Calculated properties

## CaLa2Mg6 (P6/mmm)
r2SCAN results
spectral reflectance R(λ) at 450 nm: 62 %
spectral reflectance R(λ) at 550 nm: 74 %
spectral reflectance R(λ) at 633 nm: 71 %
spectral reflectance R(λ) at 650 nm: 69 %